DFT results

r²SCAN+rVV10 gives GaGeRbSe3 (Cmcm, no. 63) a principal EFG component Vzz at the Rb site of 2.20 ×10²¹ V/m², a ηQ(Rb) of 0.10, an unsigned quadrupole coupling constant (QCC) of Rb of 7.09 MHz, a position of the highest-frequency peak in the rubidium NQR spectrum of 3.55 MHz, a principal EFG component Vzz at the Ga site of -6.82 ×10²¹ V/m² and a ηQ(Ga) of 0.38.
r²SCAN and r²SCAN+rVV10 predicts that CuSc5Te8 (F-43m, no. 216) has a high-frequency dielectric constant of 9.99, an ionic permittivity of 5.97, an index of refraction of 3.16, a Δn of 0.000, a sub-gap reflectivity R of 0.270 and an electronic part of the polarisability (αel) of 75.8 Å³ per formula unit.
r²SCAN gives scheelite scandium orthovanadate a lowest optical-branch frequency at the BZ center (negative for an imaginary mode) of 184.6 cm⁻¹, an orientationally averaged electronic relative permittivity εr,∞ of 5.529, a static refractive index n(0) averaged over directions of 2.351 and an optical anisotropy Δn (ne − no) of -0.165.
r²SCAN gives Ag2InSr2 (C2/c, no. 15) an average Sr Bader charge of 1.32 e, an average Ag Bader charge of -0.90 e and an average In Bader charge of -0.84 e.
r²SCAN predicts that TiNiAuZn (F-43m) has a CIELAB lightness L* of 75, a redness (a*) of 5, a colour coordinate b* of -4 and a chroma C* of 6.
r²SCAN predicts that In3Pt3Sr (P6_3/m, no. 176) has a resistivity × MFP, worst axis of 63.4 ×10⁻¹⁶ Ω m².
r²SCAN+rVV10 gives YBO3(100) on Ag2ZnSnS4(103) a shortest nearest-neighbour distance across the interface of 1.95 Å.
r²SCAN predicts that Hf2Pd2GaSb (I-42d) has an average QTAIM atomic volume of Hf of 15.2 Å³, an average QTAIM atomic volume of Pd of 22.6 Å³, an average QTAIM atomic volume of Ga of 19.2 Å³ and an average QTAIM atomic volume of Sb of 26.0 Å³.